DFT results

When tetragonal AuRuBaP [P4/nmm] is calculated with DFT (r2SCAN), the λ_dip (reflectance) is 460 nm and the dip reflectivity R_dip is 32 %.
We ran DFT (r2SCAN) on Hf2Ni2Ir [P4/mbm] and found that its λ_dip (reflectance) is 440 nm and its dip reflectivity R_dip is 44 %.
When antiperovskite InNi3N is calculated with DFT (r2SCAN), the λ_dip (reflectance) is 620 nm and the dip reflectivity R_dip is 33 %.
When tetragonal GaPd6Nb [P4/mmm] is calculated with DFT (r2SCAN), the λ_dip (reflectance) is 660 nm and the dip reflectivity R_dip is 59 %.
We ran DFT (r2SCAN) on Ca2Au3In [Fmmm] and found that its λ_dip (reflectance) is 610 nm and its dip reflectivity R_dip is 51 %.
When hexagonal SnAgHo [P63mc] is calculated with DFT (r2SCAN), the λ_dip (reflectance) is 400 nm and the dip reflectivity R_dip is 44 %.
When Ti2Cu4GaAl [P4/mmm] is calculated with DFT (r2SCAN), the λ_dip (reflectance) is 510 nm and the dip reflectivity R_dip is 35 %.
We ran DFT (r2SCAN) on Sc3TaRh4 [P4/mmm] and found that its λ_dip (reflectance) is 480 nm and its dip reflectivity R_dip is 34 %.